Computed values

compound, space group, theory, result
Fe6AlGe, #65, DFT-r2SCAN, volume of the unit cell 777.6 Å³; number of atoms in the cell 64
GaSe, #216, RPBE+D3, cell volume (Z = 4) 234.4 Å³
InGa3As3Sb, #8, MACE-MPA-0 (machine-learned potential), unit-cell volume 427.9 Å³; number of atoms in the cell 16
SrSe3, #113, DFT-HSE06, conventional cell volume 209.3 Å³; number of atoms in the cell 8
Ba2Cu4O5Br2, #87, r2SCAN+rVV10, unit cell volume 500.0 Å³; number of atoms in the cell 26
KMgAs, #129, PET-OMat-S (machine-learned potential), unit cell volume 165.1 Å³; number of atoms in the cell 6
In2Al2PAs3, #160, DFT-PBEsol, unit cell volume (hexagonal axes) 593.9 Å³; number of formula units Z 3
MnMoAl, #129, DFT-r2SCAN, conventional cell volume 80.93 Å³; number of atoms in the cell 6
GaSc2N3, #38, DFT-PBEsol, conventional cell volume 299.6 Å³; number of formula units Z 4; volume per atom 12.48 Å³
Hg2SSe, #115, DFT-PBE, cell volume 115.6 Å³; number of formula units Z 1; volume per atom 28.89 Å³
ZrGeO4, #141, DFT-r2SCAN, volume of the unit cell 283.7 Å³; number of atoms in the cell 24
CsCrTe2, #12, DFT-PBEsol, unit cell volume 248.8 Å³; number of formula units Z 2; volume per atom 31.10 Å³